[r2SCAN] Y2Mg2Ni15 (space group R-3m): mean Bader atomic volume of yttrium = 14.2 Å³, mean Bader atomic volume of magnesium = 5.3 Å³, mean Bader atomic volume of nickel = 13.6 Å³